[DFT-r2SCAN] PbSe (lead selenide) (space group No. 11), pressure: 1.5 GPa (remark: doubtful): orientationally averaged electronic relative permittivity ε_r,∞ = 11.77, directionally averaged long-wavelength refractive index = 3.431; vs experiment: PbSe (Fm-3m) at ambient pressure: refractive index = 4.624 (at 1060 nm); PbSe (cubic, Fm-3m) at ambient pressure: electronic permittivity = 24
[DFT-r2SCAN] CoIr (space group P-6m2): saturation magnetization = 1.17 T, spin polarization P at the Fermi energy = -43 %
[DFT-r2SCAN] ThCu2Ge2 (space group I4/mmm): occupation n_4s per Ge atom = 1.3, DOS-weighted average of E − E_F over occupied Ge 4s states = -9.61 eV, occupation n_4p per Ge atom = 3.1, DOS-weighted average of E − E_F over occupied Ge 4p states = -3.83 eV
[DFT-r2SCAN] HfPtGe (space group No. 62): ΔE_f = -0.96 eV per atom